Simulation summary

monoclinic Y-Mg-Pd compound YMg11Pd (C2/m) / r2SCAN meta-GGA / energy above hull (E_hull): 20 meV/atom / cohesive energy (E_coh): 2.23 eV per atom / density of states at the Fermi level: 0.51 per eV per atom / bare linear specific-heat coefficient γ_b: 15.5 mJ/(mol K²) / calculated density: 2.67 g/cc
tetragonal Zr-Ti compound Zr8Ti (I4/mmm) / r2SCAN meta-GGA / energy above hull (E_hull): 85 meV/atom / cohesive energy (E_coh): 5.49 eV per atom / density of states at the Fermi level: 1.47 per eV per atom / bare linear specific-heat coefficient γ_b: 31.14 mJ/(mol K²) / calculated density: 6.34 g/cc
Hf3Mn2Co7 (R-3m) / r2SCAN meta-GGA / energy above hull (E_hull): 100 meV/atom / cohesive energy (E_coh): 5.10 eV per atom / density of states at the Fermi level: 0.80 per eV per atom / bare linear specific-heat coefficient γ_b: 22.6 mJ/(mol K²) / calculated density: 10.81 g/cc / DFT+SOC formation energy: -0.214 eV per atom
La2Pd4Al5 (Fmmm) / r2SCAN meta-GGA / energy above hull (E_hull): 32 meV/atom / cohesive energy (E_coh): 4.69 eV per atom / density of states at the Fermi level: 0.37 per eV per atom / bare linear specific-heat coefficient γ_b: 9.7 mJ/(mol K²) / calculated density: 6.50 g/cc
rhombohedral manganese iron silicide (Mn3FeSi4) (R3) / r2SCAN meta-GGA / energy above hull (E_hull): 21 meV/atom / cohesive energy (E_coh): 4.44 eV per atom / density of states at the Fermi level: 0.29 per eV per atom / bare linear specific-heat coefficient γ_b: 5.52 mJ/(mol K²) / calculated density: 5.96 g/cc
TiRh2Zn (P4/mmm) / r2SCAN meta-GGA / energy above hull (E_hull): 41 meV/atom / cohesive energy (E_coh): 5.07 eV per atom / density of states at the Fermi level: 0.25 per eV per atom / bare linear specific-heat coefficient γ_b: 2.36 mJ/(mol K²) / calculated density: 9.50 g/cc
orthorhombic Ca-Mg-Rh compound CaMg2Rh (Pnma) / r2SCAN meta-GGA / energy above hull (E_hull): 0.0 meV/atom / cohesive energy (E_coh): 3.12 eV per atom / density of states at the Fermi level: 0.45 per eV per atom / bare linear specific-heat coefficient γ_b: 4.28 mJ/(mol K²) / calculated density: 3.65 g/cc
tetragonal Sc-Co-Rh compound Sc5Co2Rh (I4/mcm) / r2SCAN meta-GGA / energy above hull (E_hull): 53 meV/atom / cohesive energy (E_coh): 4.76 eV per atom / density of states at the Fermi level: 0.70 per eV per atom / bare linear specific-heat coefficient γ_b: 13.12 mJ/(mol K²) / calculated density: 5.02 g/cc
orthorhombic Fe-Ru-Ga compound FeRu5Ga6 (Immm) / r2SCAN meta-GGA / energy above hull (E_hull): 32 meV/atom / cohesive energy (E_coh): 4.75 eV per atom / density of states at the Fermi level: 0.29 per eV per atom / bare linear specific-heat coefficient γ_b: 8.0 mJ/(mol K²) / calculated density: 10.01 g/cc
cubic Ta-Pt-Al compound Ta6PtAl (Pm-3) / r2SCAN meta-GGA / energy above hull (E_hull): 35 meV/atom / cohesive energy (E_coh): 7.45 eV per atom / density of states at the Fermi level: 1.06 per eV per atom / bare linear specific-heat coefficient γ_b: 20.00 mJ/(mol K²) / calculated density: 15.73 g/cc / DFT+SOC formation energy: -0.346 eV per atom
ZrTa5Mo6 (Immm) / r2SCAN meta-GGA / energy above hull (E_hull): 46 meV/atom / cohesive energy (E_coh): 6.74 eV per atom / density of states at the Fermi level: 0.80 per eV per atom / bare linear specific-heat coefficient γ_b: 22.7 mJ/(mol K²) / calculated density: 12.87 g/cc / DFT+SOC formation energy: -0.143 eV per atom
tetragonal Cu-Ag compound Cu3Ag2 (P4/nmm) / r2SCAN meta-GGA / energy above hull (E_hull): 47 meV/atom / cohesive energy (E_coh): 3.44 eV per atom / density of states at the Fermi level: 0.29 per eV per atom / bare linear specific-heat coefficient γ_b: 3.45 mJ/(mol K²) / calculated density: 9.78 g/cc
monoclinic Sr-Sn compound Sr5Sn2 (C2/c) / r2SCAN meta-GGA / energy above hull (E_hull): 54 meV/atom / cohesive energy (E_coh): 2.80 eV per atom / density of states at the Fermi level: 0.30 per eV per atom / bare linear specific-heat coefficient γ_b: 4.90 mJ/(mol K²) / calculated density: 3.78 g/cc / DFT+SOC formation energy: -0.593 eV per atom
Co2NiCu (P4mm) / r2SCAN meta-GGA / energy above hull (E_hull): 69 meV/atom / cohesive energy (E_coh): 4.45 eV per atom / density of states at the Fermi level: 0.54 per eV per atom / bare linear specific-heat coefficient γ_b: 5.12 mJ/(mol K²) / calculated density: 9.14 g/cc
hexagonal Sc-Zr-Au-Ga compound ScZrAu2Ga2 (P-6m2) / r2SCAN meta-GGA / energy above hull (E_hull): 35 meV/atom / cohesive energy (E_coh): 4.43 eV per atom / density of states at the Fermi level: 0.63 per eV per atom / bare linear specific-heat coefficient γ_b: 8.82 mJ/(mol K²) / calculated density: 10.09 g/cc / DFT+SOC formation energy: -0.753 eV per atom
ScVFe2 (P4/mmm) / r2SCAN meta-GGA / energy above hull (E_hull): 126 meV/atom / cohesive energy (E_coh): 4.51 eV per atom / density of states at the Fermi level: 0.81 per eV per atom / bare linear specific-heat coefficient γ_b: 7.64 mJ/(mol K²) / calculated density: 5.92 g/cc